Task: estimate the r²SCAN+rVV10 with HSE06 band edges result for a vertical phosphorene/HgI2 heterostructure of monolayers (remark: this method failed a lab check: barrier for holes).
Answer: hole barrier from the lower sheet into the upper -1.05 eV